Calculated properties

r²SCAN+rVV10 gives C₆H₁₂F₆O₈S₄Sr in C2/c a distance to the next valence band of 0.00 eV.
r2SCAN predicts that Ti₂Co₂BiSb in Pm has a distance to the next valence band of 0.00 eV.
r²SCAN+rVV10 gives C7H16AgN3O4 in P-1 a distance to the next valence band of 0.00 eV.
r²SCAN+rVV10 predicts that C19H38O7 in P1 has a distance to the next valence band of 0.55 eV.
r2SCAN gives Na₂Ta₂SeS₃ in P3m1 a distance to the next valence band of 0.70 eV.
r2SCAN gives BaSn(OH)₆ in P2₁/c a distance to the next valence band of 0.00 eV.
r²SCAN+rVV10 gives Ba₈AsP₃Cl₄ in R3̄m a distance to the next valence band of 0.00 eV.
r2SCAN predicts that Li2ThP2 in P-3m1 has a distance to the next valence band of 0.00 eV.
r²SCAN+rVV10 gives BiAuSnTe3 in P21/m a distance to the next valence band of 0.18 eV.
r2SCAN gives Na₅BiO₅ in C2/m a distance to the next valence band of 0.00 eV.
r²SCAN+rVV10 gives RbNa₂LaCl₆ in R3 a distance to the next valence band of 0.00 eV.
r²SCAN+rVV10 gives NdTbH₂I₄ in P6̄m2 a distance to the next valence band of 0.25 eV.
r²SCAN+rVV10 predicts that Hg₂PdF₄ in Immm has a distance to the next valence band of 0.40 eV.
r2SCAN predicts that MgZr4(PO4)6 in Pc has a distance to the next valence band of 0.00 eV.